| crystal | symmetry | method | states at the Fermi level [per eV per atom] |
|---|---|---|---|
| Pd9PtY2 | P4/mmm | r2SCAN meta-GGA | 0.70 |
| AuCTi3 | Pm-3m | r2SCAN meta-GGA | 0.38 |
| LaCu5Zn7 | Imm2 | r2SCAN meta-GGA | 0.48 |
| VMnCoRu | F-43m | r2SCAN meta-GGA | 0.24 |
| C2Ga3NZr6 | C2/m | r2SCAN meta-GGA | 0.22 |
| Ag5BiS6 | C2/m | r2SCAN meta-GGA | 0.44 |
| F4MnO2 | P-1 | r²SCAN+rVV10 | 0.32 |
| CsCl-type InTm | - | r2SCAN meta-GGA | 0.50 |
| HfMg4Zn5 | P4/mmm | r2SCAN meta-GGA | 0.30 |
| Ca6CuIn3 | P21/m | r2SCAN meta-GGA | 0.39 |
| Al9MgNi2 | I41/amd | r2SCAN meta-GGA | 0.25 |
| Ag2Br9PdRb3 | P-3m1 | r²SCAN+rVV10 | 0.22 |